{"compound": "CaGeO3 perovskite", "space_group": "Pnma", "system": "temperature: 300", "method": "HSE06", "largest eigenvalue of the HSE06 κl tensor at 300 K [W/mK]": 9.44, "isotropic average of κl at 300 K in the absence of isotopic disorder (HSE06 Boltzmann transport calculation) [W/mK]": 8.97, "4-phonon scattering normalised by total scattering for heat-transporting modes at 300 K (phonon Boltzmann equation, HSE06 hybrid DFT) [%]": 6.4, "mean free path above which phonons carry half of the heat at 300 K (Boltzmann transport, HSE06) [nm]": 33.4, "phonon thermal conductivity along a at 300 K from the BTE with HSE06 force constants [W/mK]": 8.41, "κL along b at 300 K (BTE, HSE06) [W/mK]": 8.72}